With phonons alone in PBEsol, at 300 K, we obtain for LiThSb (space group P4/nmm) a mean free path of electrons at 300 K of 4.9 nm.
With phonons alone in PBEsol, at 300 K, we obtain for LiHg$_3$ (space group P6$_3$/mmc) a mean free path of electrons at 300 K of 7.5 nm.
Calculations on Zr$_2$SiAsTe$_2$ (space group P-4m2) with phonons alone in PBEsol, at 300 K yield a mean free path of electrons at 300 K of 13.4 nm.
With phonons alone in PBEsol, at 300 K, we obtain for CaIr$_2$Ge$_2$ (space group I4/mmm) a mean free path of electrons at 300 K of 12.0 nm.
Calculations on SrZn$_2$ (space group Imma) with phonons alone in PBEsol, at 300 K yield a mean free path of electrons at 300 K of 5.5 nm.
With phonons alone in PBEsol, at 300 K, we obtain for SnP (space group I4mm) a mean free path of electrons at 300 K of 16.0 nm.
Calculations on Ni2TiIn (space group Fm-3m) with phonons alone in PBEsol, at 300 K yield a mean free path of electrons at 300 K of 2.0 nm.
Calculations on NaSrHg$_2$Sn$_2$ (space group P-6m2) with phonons alone in PBEsol, at 300 K yield a mean free path of electrons at 300 K of 5.2 nm.
With phonons alone in PBEsol, at 300 K, we obtain for AcAlSi$_2$ (space group P-3m1) a mean free path of electrons at 300 K of 10.0 nm.
With phonons alone in PBEsol, at 300 K, we obtain for ThOs$_2$ (space group Fd-3m) a mean free path of electrons at 300 K of 2.7 nm.
Calculations on Ca2Cu2I (space group P-6m2) with phonons alone in PBEsol, at 300 K yield a mean free path of electrons at 300 K of 10.8 nm.
Calculations on NiGaSi (space group F-43m) with phonons alone in PBEsol, at 300 K yield a mean free path of electrons at 300 K of 12.4 nm.
Calculations on Ca2LaN2 (space group P-3m1) with phonons alone in PBEsol, at 300 K yield a mean free path of electrons at 300 K of 21.7 nm.
With phonons alone in PBEsol, at 300 K, we obtain for Li$_2$H (space group P-3m1) a mean free path of electrons at 300 K of 13.0 nm.
Calculations on SrRhAl$_4$Si$_2$ (space group P4/mmm) with phonons alone in PBEsol, at 300 K yield a mean free path of electrons at 300 K of 12.5 nm.
Calculations on ScNbB$_4$ (space group P6/mmm) with phonons alone in PBEsol, at 300 K yield a mean free path of electrons at 300 K of 26.0 nm.
Calculations on L12 NbRu$_3$ with phonons alone in PBEsol, at 300 K yield a mean free path of electrons at 300 K of 5.1 nm.
With phonons alone in PBEsol, at 300 K, we obtain for BaPtAs2 (space group Cmcm) a mean free path of electrons at 300 K of 6.9 nm.
With phonons alone in PBEsol, at 300 K, we obtain for BaPtAs (space group P63/mmc) a mean free path of electrons at 300 K of 2.3 nm.
Calculations on LaSiH (space group Cmcm) with phonons alone in r²SCAN, at 300 K yield a mean free path of electrons at 300 K of 12.8 nm.
With phonons alone in PBEsol, at 300 K, we obtain for Ti$_2$AsN (space group P6$_3$/mmc) a mean free path of electrons at 300 K of 9.5 nm.
Calculations on B2 ScIr with phonons alone in PBEsol, at 300 K yield a mean free path of electrons at 300 K of 90.0 nm.
With phonons alone in PBEsol, at 300 K, we obtain for Hf$_2$TcIr (space group Fm-3m) a mean free path of electrons at 300 K of 46.1 nm.
With phonons alone in PBEsol, at 300 K, we obtain for ScAuGe (space group P6$_3$mc) a mean free path of electrons at 300 K of 48.7 nm.
With phonons alone in PBEsol, at 300 K, we obtain for Hf2CS MAX phase (space group P63/mmc) a mean free path of electrons at 300 K of 25.2 nm.
Calculations on ZrRh (space group Cmcm) with phonons alone in PBEsol, at 300 K yield a mean free path of electrons at 300 K of 9.0 nm.
Calculations on Hf2CP (space group P63/mmc) with phonons alone in PBEsol, at 300 K yield a mean free path of electrons at 300 K of 5.3 nm.
With phonons alone in r²SCAN, at 300 K, we obtain for antiperovskite La3AlN (space group Pm-3m) a mean free path of electrons at 300 K of 6.0 nm.
Calculations on SrAcPt2Sb2 (space group P-3m1) with phonons alone in PBEsol, at 300 K yield a mean free path of electrons at 300 K of 12.2 nm.